According to r2SCAN, La2HfFe9 (R-3m, No. 166) has a (ρλ)_max (worst transport axis) of 21.6 ×10⁻¹⁶ Ω m² and a spin polarization of the current of 9 %. At the r2SCAN+rVV10 level, amorphous Si0.65Mg0.35O0.57N0.72 (remark: a learned potential made the glass; this method failed its lab check; its conductivities tend to be low) shows a thermal conductivity (Allen-Feldman, 100 K) of 0.509 W/m·K, a thermal conductivity (Allen-Feldman, 150 K) of 0.786 W/m·K, a thermal conductivity (Allen-Feldman, 200 K) of 0.988 W/m·K, a thermal conductivity (Allen-Feldman, 250 K) of 1.13 W/m·K, a thermal conductivity (Allen-Feldman, 400 K) of 1.38 W/m·K and a thermal conductivity (Allen-Feldman, 500 K) of 1.47 W/m·K. According to r2SCAN, Mg5TaPt6 (Cmmm, No. 65) has a lightness (L*) of 83, a CIE a* of -2, a color parameter b* of 4 and a C* (CIELAB color) of 4. At the r2SCAN level, LiLaNpO5 (C2/c, No. 15) shows an energy above the convex hull of 39 meV/atom, an atomization energy per atom of 6.17 eV per atom, a density of 6.55 g cm⁻³ and a formation energy with SOC of -3.201 eV per atom. According to r2SCAN, Ba2LaRu3O12 (C2/m, No. 12) has an energy above the convex hull of 62 meV/atom, an atomization energy per atom of 5.30 eV per atom and a density of 6.13 g cm⁻³. At the HSE06 level, a Ca5RhPd4(101) slab (P4/mmm, No. 123) (10.3 Å slab) shows a density of states N(E) averaged over approximately E_F ± 0.2 eV of 0.335 states/eV per atom. At the r2SCAN level, YSc4Zn5 (P4/mmm, No. 123) shows an electric field gradient V_zz at Y of -3.57 ×10²¹ V/m² and an EFG asymmetry (Y) of 0.00. At the HSE06 + spin-orbit coupling level, mobile holes (h⁺) in pseudobrookite MgTi2O5 shows a maximum PF/τ at room temperature of 24 ×10¹⁰ W/(m K² s), a maximum PF/τ at 600 K of 45 ×10¹⁰ W/(m K² s) and a maximum PF/τ at 900 K of 53 ×10¹⁰ W/(m K² s). According to SevenNet-0 (machine-learned potential), LaCuOTe (P4/nmm) (on the lattice of AcCuOTe) has a wavenumber of the lowest-lying optical phonon at the Brillouin zone centre (negative if imaginary) of -28.91 1/cm. At the PET-OMAD-S (machine-learned potential) level, a neutral Si vacancy (site 3 of 6) in SnSi6CGe6 (P1, No. 1) (28-site supercell, all Δμ = 0 relative to the elemental phases) shows a defect formation energy of 1.4 eV. According to r2SCAN+rVV10, the rock-salt NaI(100)/cubic BP(100) interface has a work of separation per unit area of 0.343 J/m^2, a shortest interatomic distance across the interface of 2.94 Å and a dipole-induced potential shift at the interface of -0.749 eV. According to r2SCAN, SrYAgS3 (P2_1/m, No. 11) has a DOS effective mass m_d* of the conduction band of 0.64 m_0, a 300 K effective density of conduction-band states N_C of 1.3e+19 cm^-3, an energy separation to the next conduction band of 0.43 eV, a hole effective mass of 1.2 m_0, a m_h* (DOS) of 2.6 m_0 and a N_v at room temperature of 1.1e+20 cm^-3. At the PBEsol level, Rb2Ag2SeTe (P-6m2, No. 187) shows a mean atomic volume of 31 Å3/atom. At the PBEsol level, YCuZn (C2/m, No. 12) shows a wavenumber of the lowest-lying optical phonon at the Brillouin zone centre (negative if imaginary) of 87.63 1/cm, an electron-phonon interaction constant lambda of 0.492 and an electron mean free path at room temperature of 4.302 nm. At the r2SCAN+U level, alpha-PbCl2-type MnF2 shows an antiferromagnetic ordering temperature of 16 K, a mean-field estimate of the ordering temperature of 25 K, a Curie–Weiss θ of -63 K, a magnon bandwidth of 4.3 meV, a maximum magnon propagation speed of 0.98 km/s and a lowest magnon velocity of 0.76 km/s. As measured, MnF2 (bc tetragonal) has a Néel temperature of 67 K. As measured, MnF2 (body-centred tetragonal, P42/mnm) has a Curie-Weiss temperature of -82 K. At the PET-OMat-S (machine-learned potential) level, TaNbWMo (P-43m, No. 215) shows a transverse sound velocity v_t of the polycrystalline aggregate of 2.103 km/s and a Debye temperature from elastic constants of 274.7 K. According to r2SCAN, ScMnSi (Pnma, No. 62) has a shear elastic modulus of 72 GPa and an elastic modulus of 172 GPa. At the r2SCAN level, Ca3ZnIn2 (Cmmm, No. 65) shows a Fermi-level DOS projected onto Ca 3d orbitals (per eV per Ca atom) of 0.42, a Fermi-level DOS projected onto Zn 3d orbitals (per eV per Zn atom) of 0.005, a Fermi-level DOS projected onto In 5s orbitals (per eV per In atom) of 0.040 and a Fermi-level DOS projected onto In 5p orbitals (per eV per In atom) of 0.56. According to r2SCAN, Li3TbTe3 (R-3, No. 148) (remark: 4f moments left out) has a net magnetization of 0.0 μB/atom. At the r2SCAN level, an Er3Si5/Cd2SeTe(001) stack shows an interface energy per unit area of -0.174 J/m^2. According to r2SCAN, LaScRuGe2 (I-4m2, No. 119) has a R(450 nm) of 45 %, a R(550 nm) of 51 %, a R(633 nm) of 50 % and a R(650 nm) of 51 %. According to r2SCAN, BaC4O4 (I4/mcm) (at 300 K) has a phonon frequency at 50% of cumulative κ_lat (grain size 100 nm) of 57 1/cm and a phonon frequency at 90% of cumulative κ_lat (grain size 100 nm) of 133 1/cm. At the r2SCAN level, BiGeSbO6 (P-31c, No. 163) shows a vib. free energy (50 K) of 69 meV/atom, a vib. free energy (100 K) of 67 meV/atom, a vib. free energy (200 K) of 58 meV/atom, a vib. free energy (298 K) of 41 meV/atom, a vib. free energy (600 K) of -44 meV/atom and a vib. free energy (1000 K) of -213 meV/atom. At the r2SCAN level, V4CrFe (P4/mmm) shows a magnetization of 0.032 T and a Fermi-level spin polarization of -32 %. According to r2SCAN, Y2Ni7Al12 (P-6, No. 174) has an interband ε_2 averaged over 800–2500 nm of 39. At the r2SCAN+rVV10 level, AsOBr (C2, No. 5) shows a ΔE_f of -0.9 eV per atom. At the r2SCAN level, ZnAu2F8 (P2_1/c, No. 14) (temperature: 300 K) shows a median free path ℓ of the phonons that carry heat of 11 nm, a median velocity of the phonons responsible for heat conduction of 1.4 km/s and a κ-weighted median phonon relaxation time of 7.0 ps. At the HSE06 level, Ga7AsSb6 (I-4m2) shows a computed bandgap of 0.7 eV. According to r2SCAN, Ca8Au3As2 (Cmmm, No. 65) has a lightness (L*) of 59, a CIE a* of 10, a color parameter b* of 2 and a C* (CIELAB color) of 11. According to r2SCAN with HSE06 band edges, Sr substituting for Ag in chalcopyrite AgInS2 has an ε(+/0) − E_v of 1.44 eV and an E_c − ε(+/0) of 0.02 eV. According to r2SCAN+U+rVV10, Fr2LiMoBr6 (Fm-3m, No. 225) has a net magnetization of 0.0 μB/atom. According to r2SCAN, AgNbO3 (Pbcm) has an energy above the convex hull of 15 meV/atom, an atomization energy per atom of 5.64 eV per atom and a density of 6.75 g cm⁻³. In the lab, AgNbO3 (phase not stated) shows a density of 6.8 g/cm³ (theoretical (X-ray) density).